Q: What does r2SCAN+U+V (U and V by linear response) give for RbVWBr₆ [#156] (element: W)?
A: The largest moment of an atom by r2SCAN+U+V is 2.60 μB.

Task: estimate the r2SCAN+U+V (U and V by linear response) result for CrMnAs [R-3m] (element: Mn).
Answer: largest moment of an atom by r2SCAN+U+V 4.44 μB

Task: estimate the r2SCAN+U+V (U and V by linear response) result for MnCl₂ [#58] (element: Mn).
Answer: largest moment of an atom by r2SCAN+U+V 4.54 μB

Q: What does r2SCAN+U+V (U and V by linear response) give for Cs₂CoF₆ [#225] (element: Co)?
A: The largest moment of an atom by r2SCAN+U+V is 0.91 μB.